First-principles data

Be$_2$SiGePSbAs$_2$ (P1) was studied in SOGGA11 (remark: doubtful: it includes the strain energy of another functional's geometry), where its energy of mixing ΔE$_{mix}$ (reference states: Be$_2$Ge$_2$PSbAs$_2$ and Be$_2$Si$_2$PSbAs$_2$, both in space group P1) equals -1.911 meV atom⁻¹.